compound	symmetry	system	functional	median mean free path of heat-carrying phonons [nm]	v$_{median}$ of heat-carrying phonons [km/s]	median relaxation time of heat-carrying phonons [ps]
orthorhombic Zr$_4$SrN$_6$	Cmcm, No. 63	T/K = 600	r2SCAN meta-GGA	14	3.5	4.2
rhombohedral WYN$_3$	R3c, No. 161	T/K = 600	r2SCAN meta-GGA	16	3.2	4.1
cubic Cu$_3$Ni	Pm$\bar{3}$m, No. 221	T/K = 300	r2SCAN meta-GGA	10	2.6	3.6
tetragonal HgCu$_3$Ca$_2$Ba$_2$O$_8$	P4/mmm, No. 123	T/K = 600	r2SCAN meta-GGA	2.9	2.4	1.2
trigonal TaAgTeO$_6$	P$\bar{3}$1c, No. 163	T/K = 300	r2SCAN meta-GGA	8.1	2.1	4.3
orthorhombic PbCa$_2$	Pnma, No. 62	T/K = 600	r2SCAN meta-GGA	11	1.7	6.4
ZrCuSiAs-type ZnLaAsO	-	T/K = 600	r2SCAN meta-GGA	9.2	2.4	4.7
ScOI	C2/m	at 600 K	r²SCAN+rVV10	3.7	2.2	2.2
DyPtSb	F-43m	at 300 K	r2SCAN meta-GGA	24	1.8	13
hexagonal AlYCO	P6$_3$mc, No. 186	T/K = 600	r2SCAN meta-GGA	30	4.4	5.9
trigonal Ni$_2$CaF$_6$	P$\bar{3}$1m, No. 162	T/K = 300	r²SCAN+U	20	2.6	6.5
half-Heusler SnAuY	F$\bar{4}$3m, No. 216	T/K = 300	r2SCAN meta-GGA	78	2.1	31
monoclinic ZrZn$_2$F$_8$	C2/m, No. 12	T/K = 300	r2SCAN meta-GGA	8.8	2.3	3.0
rhombohedral Zn$_4$SeS$_3$	R3m, No. 160	T/K = 300	r2SCAN meta-GGA	250	2.6	89
Al3Te3I	Pnma	at 600 K	r²SCAN+rVV10	10	1.3	7.2
β-GaS	-	T/K = 600	r²SCAN+rVV10	61	2.6	18
NiCrF6	R-3	at 600 K	r²SCAN+U	10	3.2	3.1
orthorhombic MgSrBaAs$_2$	Cmc2$_1$, No. 36	T/K = 600	r²SCAN+rVV10	16	2.0	6.6
orthorhombic MnLiCs$_2$O$_4$	Cmc2$_1$, No. 36	T/K = 300	r²SCAN+U	11	1.6	6.0
cubic MgHo$_2$Se$_4$	Fd$\bar{3}$m, No. 227	T/K = 300	r²SCAN+rVV10	100	1.8	43
Rb2CaP2O6	R-3m	at 600 K	r2SCAN meta-GGA	2.2	2.4	1.1
B20 CoSi	-	T/K = 300	r2SCAN meta-GGA	27	4.0	6.9
monoclinic VSiO$_3$	C2/c, No. 15	T/K = 600	r²SCAN+U	31	4.1	6.7
triclinic SrV$_2$P$_4$O$_{14}$	P$\bar{1}$, No. 2	T/K = 300	r²SCAN+U	6.1	2.6	2.4
rhombohedral CrMn$_3$S$_6$	R$\bar{3}$, No. 148	T/K = 600	r2SCAN meta-GGA	7.2	2.8	2.4
triclinic InVO$_5$P	P$\bar{1}$, No. 2	T/K = 600	r²SCAN+U	21	3.1	5.9
orthorhombic AgB$_3$O$_5$	Pna2$_1$, No. 33	T/K = 600	r2SCAN meta-GGA	1.0	1.9	0.59
BaMn2O4	P21/m	at 300 K	r²SCAN+U	9.8	3.1	3.5
orthorhombic BiSrLi	Pnma, No. 62	T/K = 600	r²SCAN+rVV10	12	1.7	7.4
zinc-blende BeO	-	T/K = 300	r2SCAN meta-GGA	110	7.0	15
Sc6SeO12	R-3	at 600 K	r2SCAN meta-GGA	15	4.6	3.0
TiGeSi	C2/c	at 600 K	r2SCAN meta-GGA	15	3.4	4.0